Computed values

## AgRhYLa (No. 216)
r²SCAN results
closest La–Ag contact distance: 3.12 angstrom
closest La–Rh contact distance: 3.12 angstrom
closest Y–Rh contact distance: 3.12 angstrom

## CuCd2P2O8 (No. 2)
r²SCAN results
closest P–O contact distance: 1.53 angstrom
closest Cu–O contact distance: 1.92 angstrom
closest Cd–O contact distance: 2.25 angstrom

## Cs3NpBr6 (P21/c)
r2SCAN+U results
closest Np–Br contact distance: 2.90 angstrom
closest Cs–Br contact distance: 3.53 angstrom

## InPt7Ca2P3 (No. 119)
r²SCAN results
closest Pt–P contact distance: 2.28 angstrom
closest Pt–In contact distance: 2.86 angstrom
closest Ca–P contact distance: 3.02 angstrom